Simulation summary

Ta6AgAu3 (Amm2) was studied in PET-OMAD-S (machine-learned potential), where its volume equals 17.2 Å³/atom.